{"formula": "RbSiHSe3", "sg": "C2/m", "xc": "r²SCAN+rVV10", "nearest neighbours (H–Se) [Å]": 1.78, "nearest neighbours (Si–Se) [Å]": 2.24, "nearest neighbours (Rb–Se) [Å]": 3.67}
{"formula": "CsRb2HgH5", "sg": "I4/mcm", "xc": "r²SCAN", "field gradient Vzz (Cs) [×10²¹ V/m²]": -4.42, "field gradient's asymmetry (Cs)": 0.00, "quadrupole coupling size (Cs) [MHz]": 0.367, "highest NQR line (Cs) [MHz]": 0.079, "field gradient Vzz (Rb) [×10²¹ V/m²]": -2.72, "field gradient's asymmetry (Rb)": 0.19}
{"formula": "MoNbSr₂O₆", "sg": "C2/m", "xc": "r²SCAN+U", "electron mass (normal to the bc plane) [m_e]": 0.52, "electron mass (along c) [m_e]": 1.0, "electron mass (along b) [m_e]": 1.0}
{"formula": "Sc₂O", "sg": "I4₁/amd", "xc": "r²SCAN", "density of states within about 0.2 eV of the Fermi level [states/eV per atom]": 0.579}
{"formula": "MoSn₅HfCd₆Ag₁₁Te₁₂Se₁₂", "sg": "P1", "xc": "r²SCAN+rVV10", "density [g/cm³]": 5.95, "energy above competing phases [meV/atom]": 153, "cohesive energy [eV/atom]": 3.11}
{"formula": "Ti2NbAs2", "sg": "P4/mbm", "xc": "r²SCAN", "shear modulus [GPa]": 65.7, "Young's modulus [GPa]": 173, "Poisson ratio": 0.31, "density [g/cm³]": 6.91, "hydrostatic bulk modulus [GPa]": 153, "universal anisotropy index": 1.0}
{"formula": "SnCu₂Zr₂SiAs₂", "sg": "P4̄m2", "xc": "r²SCAN", "colour CIELAB (L*)": 76, "colour CIELAB (a*)": 0.00, "colour CIELAB (b*)": 3, "colour CIELAB (C*)": 3}
{"formula": "TiNiSi-type RuScSi", "xc": "r²SCAN", "absorption of a small sphere in water (400 to 700 nm) [μm²/μm³]": 13, "absorption of a small sphere in water (700 to 1350 nm) [μm²/μm³]": 5.6}
{"formula": "Pb₂VO₉P₂", "sg": "P2₁/c", "xc": "HSE06", "calculated least direct gap [eV]": 3.90, "calculated band gap with spin-orbit coupling [eV]": 3.88}
{"formula": "ScAgSe₂", "sg": "P3̄m1", "case": "p-type transport", "xc": "HSE06+SOC", "highest power factor over relaxation time (300 K) [×10¹⁰ W/(m K² s)]": 26, "highest power factor over relaxation time (600 K) [×10¹⁰ W/(m K² s)]": 64, "highest power factor over relaxation time (900 K) [×10¹⁰ W/(m K² s)]": 100}
{"formula": "Tc₂CaBa₃O₉", "sg": "P3̄m1", "xc": "r²SCAN", "net magnetic moment [μB/atom]": 0.00}
{"formula": "InAuCoPd", "sg": "Pmmm", "xc": "vdW-DF-cx", "density of states within about 0.2 eV of the Fermi level [states/eV per atom]": 1.015, "mean Fermi velocity [10⁵ m/s]": 1.935, "spin polarisation near the Fermi level [%]": -74.41, "largest spin moment on one atom [μB]": 1.164}
{"formula": "ordered Cd₀.₆₂₅Hg₀.₃₇₅S", "sg": "P3m1", "case": "-3% biaxial strain in the (0001) plane", "xc": "GGA-PBEsol", "volume [Å³/atom]": 24.2}
{"formula": "OsHCl₆", "sg": "P1̄", "xc": "r²SCAN+rVV10", "formation energy [eV/atom]": -0.64}
{"formula": "Sn2O3", "sg": "C2/m", "case": "(20-1) surface, ending in Sn over O", "xc": "r²SCAN+rVV10", "outer atoms move out from slab middle (Sn) [Å]": -0.02}
{"formula": "CdBaS₂", "sg": "Pnma", "xc": "r²SCAN+rVV10", "formation energy [eV/atom]": -1.63}